Computed values

Q: What does r2SCAN+rVV10 give for the Cr(100)/1L PtTe2 contact (remark: the sheet didn't stay whole)?
A: The work of adhesion W_adh for rigid separation is 2.640 J m⁻², the equilibrium interlayer distance deq is 2.172 Å, the contact work function is 4.130 eV and the vacuum-level shift ΔE_vac upon sheet adsorption is 0.514 eV.

Q: What does r2SCAN+rVV10 give for the Sb(0001)/1L ZrSe2 contact?
A: The work of adhesion W_adh for rigid separation is 0.264 J m⁻², the equilibrium interlayer distance deq is 3.30 Å, the contact work function is 4.43 eV and the vacuum-level shift ΔE_vac upon sheet adsorption is 0.709 eV.

Q: What does r2SCAN+rVV10 give for the Tl(10-10)/1L arsenene contact?
A: The work of adhesion W_adh for rigid separation is 0.386 J m⁻², the equilibrium interlayer distance deq is 2.93 Å, the contact work function is 3.66 eV and the vacuum-level shift ΔE_vac upon sheet adsorption is 0.435 eV.

Task: estimate the r2SCAN+rVV10 result for the Al(110)/1L antimonene contact.
Answer: work of adhesion W_adh for rigid separation 0.741 J m⁻², equilibrium interlayer distance deq 2.50 Å and contact work function 4.19 eV

Task: estimate the r2SCAN+rVV10 result for the Cu(110)/1L PtSe2 contact.
Answer: work of adhesion W_adh for rigid separation 1.277 J m⁻², equilibrium interlayer distance deq 2.076 Å, contact work function 4.517 eV and vacuum-level shift ΔE_vac upon sheet adsorption 0.344 eV

Task: estimate the r2SCAN+rVV10 result for the PtTe2/1L WSi2N4 contact.
Answer: work of adhesion W_adh for rigid separation 0.274 J m⁻², equilibrium interlayer distance deq 3.542 Å, contact work function 4.419 eV and vacuum-level shift ΔE_vac upon sheet adsorption -0.184 eV

Q: What does r2SCAN+rVV10 give for the HfN(100)/1L ZrS2 contact?
A: The work of adhesion W_adh for rigid separation is 2.174 J m⁻², the equilibrium interlayer distance deq is 2.59 Å, the contact work function is 2.244 eV and the vacuum-level shift ΔE_vac upon sheet adsorption is 2.954 eV.

Task: estimate the r2SCAN+rVV10 result for the Ti(10-11)/1L GeS contact (remark: the sheet didn't stay whole).
Answer: work of adhesion W_adh for rigid separation 5.492 J m⁻², contact work function 4.317 eV and vacuum-level shift ΔE_vac upon sheet adsorption 0.156 eV

Task: estimate the r2SCAN+rVV10 result for the Os(10-10)/1L InSe contact (remark: the sheet didn't stay whole).
Answer: work of adhesion W_adh for rigid separation 3.50 J m⁻², equilibrium interlayer distance deq 1.93 Å, contact work function 5.12 eV and vacuum-level shift ΔE_vac upon sheet adsorption -0.0663 eV

Task: estimate the r2SCAN+rVV10 result for the NiSi2(111)/1L MoSi2N4 contact.
Answer: work of adhesion W_adh for rigid separation 0.318 J m⁻², equilibrium interlayer distance deq 3.35 Å, contact work function 4.66 eV and vacuum-level shift ΔE_vac upon sheet adsorption -0.307 eV

Task: estimate the r2SCAN+rVV10 result for the Al(110)/1L SnS contact.
Answer: work of adhesion W_adh for rigid separation 0.850 J m⁻², equilibrium interlayer distance deq 2.336 Å, contact work function 4.120 eV and vacuum-level shift ΔE_vac upon sheet adsorption -0.266 eV

Q: What does r2SCAN+rVV10 give for monolayer WS2 on Os(0001)?
A: The work of adhesion W_adh for rigid separation is 1.359 J m⁻², the equilibrium interlayer distance deq is 2.352 Å, the contact work function is 5.454 eV and the vacuum-level shift ΔE_vac upon sheet adsorption is -0.944 eV.